Computed values

Crystal, Space group, Theory, Result
Pb₅Zr₂Ti₃O₁₅ (PZT 40/60), Pmm2, r2SCANh, unit cell volume 340.5 Å³; number of atoms in the cell 25
As₁₆S₁₇, P2, r2SCAN+rVV10, unit cell volume (Z = 1) 859.6 Å³